crystal; symmetry; functional; remark; magnetic moment [μB/formula unit]
chalcopyrite ZnSnP2; -; HSE06; -; 0.00
intermetallic Hf4CoAu; P4/mmm; r2SCAN; -; 0.00
LaAu3O6; C2/c; r2SCAN; -; 0.00
L21 Ni2CuSn; -; HSE06; -; 0.00
PrOI; P4/nmm; r2SCAN; 4f moments left out; 0.00
Y2Po2O7; Fd-3m; r2SCAN; -; 0.00
Ni5Cr2O8; Immm; r²SCAN+U; -; 2.00
VMo2S3Se3; P3m1; rVV10+SOC; "doubtful; another spin order may be lower"; 0.61
cadmium platinum oxide (Cd4PtO6); R-3c; r2SCAN; -; 0.00
Cs2RhCl4F2; I4/mmm; r²SCAN+rVV10; the magnetic order is undecided; 1.00
intermetallic NpAu2Sn2; I4/mmm; r2SCAN; not the ground state; 4.14
In2SiO3; Pmma; r2SCAN; -; 0.00
CrNb2CN2; P-3m1; LDA (VWN); another spin order may be lower; 2.63
scacchite (MnCl2); R-3m; revPBE; in its own antiferromagnetic order; 0.00
intermetallic Fe3Co3Ni; Fmm2; r2SCAN; another spin order may be lower; 14.68
iron antimonide (FeSb2); I4/mcm; PBEsol; -; 0.00
MgMnCoPt; P-42m; r2SCAN; another spin order may be lower; 5.21
intermetallic TiNb2Sn; P4_2/mmc; r2SCAN; -; 1.29
Na2LaAcO2N2H2; C2/m; PBE0; -; 0.00
lanthanum cobalt copper silicide (LaCoCuSi2); I-4m2; r2SCAN; -; 1.65
titanium aluminum carbide (Ti5Al2C3); R-3m; r2SCAN; -; 0.00
Fe2Co4GaSi; R-3m; r2SCAN; -; 11.00
calcium scandium molybdenum oxide (Ca2ScMoO6); C2/m; PBEsol; doubtful; 0.23
cesium tantalum sulfide (CsTaS3); P6_3/mmc; HSEsol; -; 0.00
Th2Pt5In4; R3m; r2SCAN; -; 0.00
Y2NPo; R-3m; r²SCAN+rVV10; the magnetic order is undecided; 0.3
thallium manganese nickel fluoride (Tl2MnNiF7); Imma; PBE+U; another spin order may be lower; 2.00
beta-CsSnI3; -; r²SCAN+rVV10; -; 0.00
intermetallic Fe3Pb; P6_3/mmc; PBEsol+SOC; another spin order may be lower; 7.42
intermetallic VFeIr2; Pmmm; LDA; another spin order may be lower; 2.30
Ca2BiBr; I41/amd; r2SCAN; -; 0.00
Li3V5O8; P1; r²SCAN+U; -; 2.00